According to SevenNet-0 (machine-learned potential), Ba₃OTe₂ (space group P3̄m1, trigonal) has a wavenumber of the lowest-lying optical phonon at the Brillouin zone centre (negative if imaginary) of -124.6 1/cm.

According to r2SCAN, Pd₅Au (space group P4/mmm, tetragonal) has a density of electronic states g(E) within roughly 0.2 eV on either side of the Fermi level of 1.629 states/eV per atom, a modulus of rigidity (Hill average) of 39.83 GPa, an E_VRH of 111.3 GPa, an elastic tensor component C11 of 249.2 GPa, an elastic tensor component C12 of 122.9 GPa and an elastic tensor component C13 of 168.4 GPa.

According to LDA, a 2D sheet of HfNb₂Te₆ (space group C2/m, monoclinic) (2 layers) has an electron work function of 5.07 eV.

At the r2SCAN level, Zr₅CuPb₃ (space group P6₃/mcm, hexagonal) shows a L* of 75, a CIELAB a* of -2, a b* of 2 and a chroma C* of 3.

At the r2SCAN+D3(BJ) level, 2H-SnS2 (space group P-3m1) (-1.6% biaxial strain in the (10-10) plane) shows a wavenumber of the lowest-lying optical phonon at the Brillouin zone centre (negative if imaginary) of 206.6 1/cm.

At the r2SCAN with HSE06 band edges level, a substitutional Al impurity at the Ge site in ordered BeGe₀.₅Si₀.₅As₂ (space group I4̄, tetragonal) (in the growth that favours it most) shows a defect formation energy ΔHD,q (q = 0, EF = EV) of 0.59 eV and a defect formation energy ΔHD,q (q = -1, EF = EV) of 0.63 eV.

According to r2SCAN+rVV10, Na₃GdI₃Br₃ (space group R3, rhombohedral) has an energy above the convex hull of 34 meV atom⁻¹, a cohesive energy of 3.35 eV atom⁻¹, a volumetric mass density of 4.15 g/cm^3 and a formation enthalpy with spin-orbit coupling of -1.687 eV atom⁻¹.

At the HSE06 level, ordered Zr₀.₅Ti₀.₅F₃ (space group R3̄m, rhombohedral) shows a largest sphere-integrated Ti moment magnitude of 1.40 μB.

According to GW (G0W0@r2SCAN), ordered Ga₀.₈₇₅Al₀.₁₂₅Te₀.₁₂₅Se₀.₈₇₅ (space group P3m1, trigonal) (at 2 GPa) has a theoretical bandgap of 1.54 eV.

At the r2SCAN+rVV10 level, the Au(111)–SnO₂(100) (rutile structure) interface (remark: this method failed a lab check: a work of adhesion's change between two substrates) shows an interfacial work of separation of 0.760 J m⁻², a work of adhesion Wad (at most 2γ_metal) of 0.761 J m⁻² and a θc of 112 °.

At the r2SCAN+D3(BJ) level, a sheet of Mg2SeI2 (space group R-3m) (3 layers) shows a cleavage energy Ecl of 0.22 J m⁻².

At the r2SCAN+rVV10 with HSE06 band edges level, Y on Sr's site in rock-salt SrS (space group Fm-3m) (remark: further charges may be stable) shows a (+1/0) donor level above the valence band of 3.39 eV and a (+1/0) donor level below the conduction band of 0.06 eV.

At the OFR2 level, Cd substituting for Y in M'-YTaO4 (space group P2/c) (1 in 4) (remark: doubtful: it includes the strain energy of another functional's geometry) shows a substitution energy E_sub of 8.88 eV.

At the r2SCAN level, NiPd₃Cu₁₂ (space group P4/mmm, tetragonal) shows a DOS at the Fermi level of 0.42 per eV per atom.

At the PBE0 level, La on Hf's site next to S on O's site in monoclinic HfO2 (space group P21/c) (remark: the host may rearrange around La_Hf–S_O(+3); a level of La_Hf–S_O may be missing) shows a (+3/+1) transition level above the valence band of 2.08 eV.

At the r2SCAN+U shifted to the HSE06 gap level, Y2Mn3Sb3O14 (space group C2/m) shows a static refractive index n(0) of 1.95, a high-frequency dielectric constant of 3.79, a 589 nm refractive index of 1.98, a birefringence in the long-wavelength limit of 0.057, a birefringence value (Δn) at λ = 589 nm of 0.064 and an Abbe number Vd of 33.

At the r2SCAN+rVV10 level, C₄H₆N₂OS (space group P2₁2₁2₁, orthorhombic) shows an energy above the convex hull of 268 meV atom⁻¹, a cohesive energy of 4.45 eV atom⁻¹ and a volumetric mass density of 1.56 g/cm^3.

According to r2SCAN, Li4NbO4 (space group I4/m) has a DOS at the Fermi level of 0.030 per eV per atom.

According to r2SCAN, BaCa₂Si₃O₉ (space group P1̄, triclinic) has a mean force-constant self-term for Ba of 104 N/m, a mean force-constant self-term for Ca of 124 N/m, a mean force-constant self-term for Si of 744 N/m and a mean force-constant self-term for O of 304 N/m.

According to r2SCAN, Y₆MgS₈ (space group Fm3̄m, cubic) has a DOS at the Fermi level of 0.27 per eV per atom.

At the r2SCAN+rVV10 level, I-42d CdSiAs2(101) on I-42d AgInS2(101), fit 2 shows an interfacial work of separation of 0.62 J m⁻², a d_min across the interface of 2.52 Å and a dipole at the interface of -0.76 eV.

At the r2SCAN level, Ca₂PdPt₂ (space group C2/c, monoclinic) shows a magnitude of the Pd quadrupole coupling constant of 109 MHz and a highest-frequency Pd NQR line of 31.9 MHz.

At the r2SCAN+rVV10 level, MoO₂(101̄) [P2₁/c] on top of TmTl(110) [Pm3̄m] shows an interfacial work of separation of 2.45 J m⁻², a minimum atom–atom distance between film and substrate of 2.05 Å and a ΔΦ (MoO₂ relative to TmTl) of 0.95 eV.

According to LDA, calcium metavanadate (space group C2/m, monoclinic) (remark: of the electrons alone, at long wavelengths) has an index of refraction (n) of 2.06 and a birefringence Δn of 0.262.

At the r2SCAN level, Ba2Cu3Ge5 (space group Ibam) shows a theoretical bandgap of 0.00 eV.

At the r2SCAN level, Hf4Co2Cu (space group R-3m) (+1.2% uniaxial strain along [0001]) shows a theoretical bandgap of 0.00 eV.

According to r2SCAN, La₂IrAgAu (space group P4/nmm, tetragonal) has a compression modulus of 73 GPa.

At the r2SCAN level, Ca2IrAuC (space group P4/mmm) shows a real dielectric function ε1(633 nm) of -0.60 and an ε2 at 633 nm of 8.8.

According to r2SCAN, kesterite-type copper zinc tin sulfide (at 300 K) has a cubic anharmonic force as a percentage of the harmonic force at classical thermal displacements of 22, a four-phonon percentage of the total scattering rate of heat-carrying phonons of 17 and a percentage of κ_lat carried by phonon coherences of 1.

According to r2SCAN, SrScIn₄O₈ (space group R3m, rhombohedral) has a ρλ figure of merit along the worst transport axis of 47.7 ×10⁻¹⁶ Ω m².

At the r2SCAN level, Ti₃PtGa₂ (space group P4/mmm, tetragonal) shows a mean Ti Bader volume of 11.2 Å³, a mean Pt Bader volume of 20.9 Å³ and a mean Ga Bader volume of 19.3 Å³.

At the the study of adsorption in HSE06 (starting from r2SCAN's structures) level, the (010) surface of Mg2CdTe3 (space group Cc) shows an energy of hydrogen adsorption with the Heyd–Scuseria–Ernzerhof (HSE06) functional of 1.67 eV.